formula; space group; method; result
SrCdSSe; R3m, no. 160; PBEsol; volume of the conventional unit cell (hexagonal axes, Z = 3) 292.8 Å³
Pd5Ag; C2/m; PBEsol; volume of the conventional unit cell (Z = 2) 178.2 Å³
LiPb2NiO6; P1, no. 1; r2SCAN; "volume of the conventional unit cell 115.5 Å³; number of formula units Z 1"
gamma-Si3N4; Fd-3m; PBE; volume of the conventional unit cell (56 atoms) 476.7 Å³
3R-CaSi2; R-3m; PBE; "volume of the conventional unit cell (hexagonal axes) 203.4 Å³; number of atoms in the cell 9"
LaZnAl; C2/m, no. 12; PBEsol; "volume of the conventional unit cell (Z = 4) 266.6 Å³; volume per atom 22.21 Å³"
Ag5BiSeS3; P21, no. 4; r2SCAN+rVV10; volume of the conventional unit cell (40 atoms) 845.6 Å³
B1 NaF; -; PBE; "volume of the conventional unit cell 104.9 Å³; number of formula units Z 4; volume per atom 13.11 Å³"
C9H4ClN3S2; P21/c, no. 14; r2SCAN+D3(BJ); "volume of the conventional unit cell 960.5 Å³; number of atoms in the cell 76; volume per atom 12.64 Å³"
Co2GaAl; P4/mmm, no. 123; LDA; "volume of the conventional unit cell 44.50 Å³; number of formula units Z 1"
NaTl2TaO4; Cm, no. 8; PBEsol; "volume of the conventional unit cell 299.9 Å³; number of atoms in the cell 16"
KRh2P2; I4/mmm, no. 139; LDA; volume of the conventional unit cell (Z = 2) 186.7 Å³
LaPtBi; P63mc, no. 186; r2SCAN+rVV10; "volume of the conventional unit cell 156.5 Å³; number of formula units Z 2"
AuSnAs; P3m1; PBEsol; volume of the conventional unit cell (Z = 1) 64.23 Å³
Mg23CdN16; P1, no. 1; r2SCANh; "volume of the conventional unit cell 491.6 Å³; number of atoms in the cell 40"
SnCl2F2; I4/mmm, no. 139; rev-vdW-DF2; volume of the conventional unit cell (Z = 2) 242.7 Å³
Ni3Al; Cmmm, no. 65; PET-OMat-S (machine-learned potential); "volume of the conventional unit cell 90.22 Å³; number of atoms in the cell 8"
wurtzite-derived CdGeN2; -; HSE06; "volume of the conventional unit cell 209.0 Å³; number of atoms in the cell 16"
Mg2Nb2Ti; I4/mmm, no. 139; mBEEF; volume of the conventional unit cell (Z = 2) 186.0 Å³
BeSe; P42/mnm; GFN1-xTB (tight binding); volume of the conventional unit cell (8 atoms) 143.0 Å³
Na2PbGeCl6; R3; r2SCAN+rVV10; "volume of the conventional unit cell (hexagonal axes) 811.6 Å³; number of formula units Z 3"
Nb3WMo4; P4/mmm, no. 123; r2SCAN; volume of the conventional unit cell (8 atoms) 131.6 Å³
AgLaO2; I41/amd, no. 141; SevenNet-0 (machine-learned potential); "volume of the conventional unit cell 269.9 Å³; number of formula units Z 4"
RbSr2AsBr2; P-6m2, no. 187; PBEsol; "volume of the conventional unit cell (Z = 1) 205.5 Å³; volume per atom 34.24 Å³"
BaNiZn; P-6m2, no. 187; LDA; "volume of the conventional unit cell 67.84 Å³; number of formula units Z 1"
TiReF8; Cmmm, no. 65; HSE06; "volume of the conventional unit cell (20 atoms) 264.8 Å³; volume per atom 13.24 Å³"
PdAuO2; R-3m, no. 166; PBEsol; "volume of the conventional unit cell (hexagonal axes) 169.3 Å³; number of formula units Z 3"
Sc3NiCu2Al3; P-62m, no. 189; r2SCAN; volume of the conventional unit cell (Z = 1) 146.1 Å³
Mg3Ru(SO4)4; C2/m, no. 12; HSE06; "volume of the conventional unit cell 538.6 Å³; number of formula units Z 2"
pyrargyrite (Ag3SbS3); -; r2SCAN+rVV10; volume of the conventional unit cell (hexagonal axes, Z = 6) 920.2 Å³
HfTiO4; Pmn21, no. 31; PBE; "volume of the conventional unit cell (12 atoms) 140.1 Å³; volume per atom 11.68 Å³"
AgNa2LaI6; R3, no. 146; r2SCAN; "volume of the conventional unit cell (hexagonal axes, Z = 3) 1176 Å³; volume per atom 39.20 Å³"